Calculated properties

When SrSnCl₆ [Fm3̄m] is calculated with r2SCAN meta-GGA, the minimum optical phonon frequency ω_min at the Γ point (imaginary modes negative) is -46.00 cm^-1.
We ran DFT-LDA on Ca₂SiO₄ [P2₁/m] (remark: doubtful) and found that its E_f is -3.48 eV/atom. In experiments on Ca2SiO4 (phase not stated), the formation enthalpy is -538 kcal/mol, or -3.333 eV/atom (298 K).
We ran r2SCAN meta-GGA on NaLaGd6Zr2N10 [P-6m2] and found that its G is 74 GPa and its modulus of elasticity is 190 GPa.
We ran r2SCAN meta-GGA on magnesite (MgCO3) [R-3c] and found that its vib. free energy (50 K) is 112 meV per atom, its vib. free energy (100 K) is 111 meV per atom, its vib. free energy (200 K) is 106 meV per atom, its vib. free energy (298 K) is 96 meV per atom, its vib. free energy (600 K) is 35 meV per atom and its vib. free energy (1000 K) is -94 meV per atom.
When YRu3P4 [P21/m] (no spin) is calculated with r2SCAN+rVV10, the volume is 15.8 Å^3/atom.
When Rb₂GaNpBr₆ [P2₁/c] is calculated with r2SCAN+U, the magnitude of the Np spin magnetic moment with spin-orbit coupling is 3.65 μ_B and the net spin magnetisation including spin-orbit coupling is 3.88 μB per formula unit.
When CsK2MgF5 [Immm] is calculated with r2SCAN meta-GGA, the valence-band separation E_v1 − E_v2 is 0.00 eV.
When BaCe₂O₄ [Pnma] (temperature: 300 K) is calculated with r2SCAN+U, the phonon thermal conductivity in the a direction inside one 100 nm grain is 1.5 W m-1 K-1, the phonon thermal conductivity in the b direction inside one 100 nm grain is 3.3 W m-1 K-1 and the κ_L ∥ c (within one 100 nm grain) is 1.4 W m-1 K-1.
When Sc₂Cu₂Ga [Immm] is calculated with r2SCAN meta-GGA, the bare conduction-electron plasma energy E_p is 4.09 eV, the minimum unscreened plasma energy over polarizations is 3.74 eV, the lowest bulk plasmon energy is 13.78 eV, the −ε_1/ε_2 at 633 nm is 0.64, the percentage of solar radiation absorbed by an opaque slab is 39 % and the T_vis of a 10 nm film is 38 %.
We ran r2SCAN + spin-orbit coupling on Zr₃Fe [Immm] and found that its MAE density is 0.21 MJ/m³ and its anisotropy energy E_ani is 0.11 meV per magnetic atom.
When the (101̄0) surface plane of TiCrAs₂ [P3̄m1] (outermost layer As, subsurface Cr) is calculated with r2SCAN meta-GGA, the work function is 4.99 eV.
When Zr(SeO₃)₂ [P2₁/c] is calculated with r2SCAN meta-GGA, the valence-band separation E_v1 − E_v2 is 0.03 eV.
We ran r2SCAN + spin-orbit coupling on hole carriers in TlAgSe [Pnma] (remark: The undoped crystal's own electrons and holes change the coefficient by 10 μV/K or more up to 10¹⁸ per cm³ at 600 K and up to 10¹⁹ at 900 K, and the second set's often at heavier doping and lower temperature too. Those values, of which some even have their sign reversed, hang on the gap, and on giving electrons and holes the same relaxation time. r2SCAN usually makes a gap too narrow. HSE06 gives these bands a gap of 0.99 eV) and found that its max. power factor/τ (T = 300 K) is 17 ×10¹⁰ W/(m K² s), its max. power factor/τ (T = 600 K) is 48 ×10¹⁰ W/(m K² s) and its max. power factor/τ (T = 900 K) is 77 ×10¹⁰ W/(m K² s).
When Bi₄Te₄SeS [P2/m] (in the Sn₄Te₄SeS lattice) is calculated with rVV10 (remark: without LO-TO splitting), the highest phonon wavenumber at q = 0 (without LO–TO splitting) is 182 cm^-1.
We ran HSE06 hybrid DFT on InB₃Sb₂As₂ [Amm2] (ε_biax = -3% in the (001) plane) and found that its minimum optical phonon frequency ω_min at the Γ point (imaginary modes negative) is 25.02 cm^-1.
When CaC₄O₄ [I4₁/amd] is calculated with r2SCAN meta-GGA, the static dielectric constant ε_0 is 7.0.